[r2SCAN meta-GGA] Sn4PdCa (Cmmm, orthorhombic): abs(CQ) for Pd = 41.2 MHz, highest nuclear quadrupole resonance frequency of palladium = 12.4 MHz
[r2SCAN meta-GGA] BaSrPd2P2 (P-3m1): abs(CQ) for Sr = 21.9 MHz, highest nuclear quadrupole resonance frequency of strontium = 3.65 MHz, main component Vzz of the EFG tensor at P = -5.54 ×10²¹ V/m², quadrupole asymmetry parameter for phosphorus = 0.00
[r2SCAN meta-GGA] Zn3Co2Sr (P6/mmm, hexagonal): abs(CQ) for Co = 12.5 MHz, highest nuclear quadrupole resonance frequency of cobalt = 2.66 MHz, main component Vzz of the EFG tensor at Zn = 7.92 ×10²¹ V/m², quadrupole asymmetry parameter for zinc = 0.31, abs(CQ) for Zn = 23.4 MHz, highest nuclear quadrupole resonance frequency of zinc = 6.88 MHz
[r2SCAN meta-GGA] SrCuScSeS2 (Cmcm): abs(CQ) for Cu = 10.4 MHz, highest nuclear quadrupole resonance frequency of copper = 5.54 MHz, main component Vzz of the EFG tensor at Sc = 0.98 ×10²¹ V/m², quadrupole asymmetry parameter for scandium = 0.56, abs(CQ) for Sc = 5.19 MHz, highest nuclear quadrupole resonance frequency of scandium = 1.08 MHz
[r2SCAN meta-GGA] TiInNiS3 (P2_1/m, monoclinic): abs(CQ) for In = 62.6 MHz, highest nuclear quadrupole resonance frequency of indium = 10.0 MHz, main component Vzz of the EFG tensor at Ti = -2.72 ×10²¹ V/m², quadrupole asymmetry parameter for titanium = 0.32, abs(CQ) for Ti = 16.3 MHz, highest nuclear quadrupole resonance frequency of titanium = 3.45 MHz
[r2SCAN meta-GGA] VZrB2 (Amm2, orthorhombic): abs(CQ) for V = 1.26 MHz, highest nuclear quadrupole resonance frequency of vanadium = 0.262 MHz
[r2SCAN meta-GGA] Al2Mg9Ba (I4_1/amd, tetragonal): abs(CQ) for Al = 3.72 MHz, highest nuclear quadrupole resonance frequency of aluminum = 1.06 MHz
[r2SCAN meta-GGA] Na(O2)2 (P4/mbm): abs(CQ) for O = 11.9 MHz, highest nuclear quadrupole resonance frequency of oxygen = 3.26 MHz
[r2SCAN meta-GGA] Nb2Ru3Ga (Cmmm): abs(CQ) for Ga = 14.5 MHz, highest nuclear quadrupole resonance frequency of gallium = 7.35 MHz
[r2SCAN+U] Ca2BiMnO6 (Cmc21): abs(CQ) for Bi = 328 MHz, highest nuclear quadrupole resonance frequency of bismuth = 54.5 MHz, main component Vzz of the EFG tensor at Mn = -1.13 ×10²¹ V/m², quadrupole asymmetry parameter for manganese = 0.19, abs(CQ) for Mn = 9.02 MHz, highest nuclear quadrupole resonance frequency of manganese = 2.68 MHz
[r2SCAN+rVV10] ordered K0.5Li0.5Se (I-42d, tetragonal): abs(CQ) for Li = 0.090 MHz, highest nuclear quadrupole resonance frequency of lithium = 0.045 MHz, main component Vzz of the EFG tensor at Se = 51.5 ×10²¹ V/m², quadrupole asymmetry parameter for selenium = 0.16
[r2SCAN+rVV10] Ba4As2Te (I4_1/amd, tetragonal): abs(CQ) for As = 29.2 MHz, highest nuclear quadrupole resonance frequency of arsenic = 16.6 MHz, main component Vzz of the EFG tensor at Te = 5.22 ×10²¹ V/m², quadrupole asymmetry parameter for tellurium = 0.00
[r2SCAN meta-GGA] Al4ZnTa (Pmmm, orthorhombic): abs(CQ) for Zn = 14.9 MHz, highest nuclear quadrupole resonance frequency of zinc = 4.37 MHz
[r2SCAN meta-GGA] Ga3Au4Sr2Sb (P-4m2, tetragonal): abs(CQ) for Sb = 135 MHz, highest nuclear quadrupole resonance frequency of antimony = 40.6 MHz
[r2SCAN+rVV10] VS2Cl2 (C2/m): abs(CQ) for Cl = 24.7 MHz, highest nuclear quadrupole resonance frequency of chlorine = 13.7 MHz
[r2SCAN meta-GGA] Co2LaGe (P6_3/mmc, hexagonal): abs(CQ) for Co = 65.5 MHz, highest nuclear quadrupole resonance frequency of cobalt = 14.0 MHz, main component Vzz of the EFG tensor at Ge = 9.52 ×10²¹ V/m², quadrupole asymmetry parameter for germanium = 0.00, abs(CQ) for Ge = 45.1 MHz, highest nuclear quadrupole resonance frequency of germanium = 7.52 MHz
[r2SCAN+U] VMg14SrO16 (Pmmm, orthorhombic): abs(CQ) for V = 9.16 MHz, highest nuclear quadrupole resonance frequency of vanadium = 1.96 MHz
[r2SCAN meta-GGA] Al8Mn4Eu (I4/mmm, tetragonal): abs(CQ) for Mn = 48.7 MHz, highest nuclear quadrupole resonance frequency of manganese = 14.5 MHz
[r2SCAN meta-GGA] LaSbO (C2/m, monoclinic): abs(CQ) for Sb = 476 MHz, highest nuclear quadrupole resonance frequency of antimony = 143 MHz, main component Vzz of the EFG tensor at O = -0.10 ×10²¹ V/m², abs(CQ) for O = 0.059 MHz, highest nuclear quadrupole resonance frequency of oxygen = 0.016 MHz
[r2SCAN meta-GGA] AlNbTa14 (Cmmm, orthorhombic): abs(CQ) for Al = 0.798 MHz, highest nuclear quadrupole resonance frequency of aluminum = 0.237 MHz
[r2SCAN meta-GGA] Cr2TiSe4 (C2/m): abs(CQ) for Ti = 15.7 MHz, highest nuclear quadrupole resonance frequency of titanium = 3.09 MHz
[r2SCAN+U] CoSr2O2Cl2 (I4/mmm, tetragonal): abs(CQ) for Co = 86.0 MHz, highest nuclear quadrupole resonance frequency of cobalt = 18.4 MHz, main component Vzz of the EFG tensor at O = 5.31 ×10²¹ V/m², quadrupole asymmetry parameter for oxygen = 0.10, abs(CQ) for O = 3.29 MHz, highest nuclear quadrupole resonance frequency of oxygen = 0.985 MHz
[r2SCAN meta-GGA] Ru2La6N (P2_1/c, monoclinic): abs(CQ) for N = 0.330 MHz, highest nuclear quadrupole resonance frequency of nitrogen = 0.307 MHz
[r2SCAN+rVV10] LiNaCsBr3 (Cmcm, orthorhombic): abs(CQ) for Na = 0.473 MHz, highest nuclear quadrupole resonance frequency of sodium = 0.256 MHz, main component Vzz of the EFG tensor at Li = -0.059 ×10²¹ V/m², quadrupole asymmetry parameter for lithium = 0.21, abs(CQ) for Li = 0.057 MHz, highest nuclear quadrupole resonance frequency of lithium = 0.029 MHz